Computed values

Formula  Symmetry  Case  Method  Result
tetragonal NbCoIrGa  I-4m2  Mössbauer hyperfine parameters of 193Ir  r2SCAN  δIS (Ir, rel. to Ir metal) 0.68 mm/s
monoclinic BaCaCuS3  C2/m  -  HSE06  computed VBM–CBM gap 0.33 eV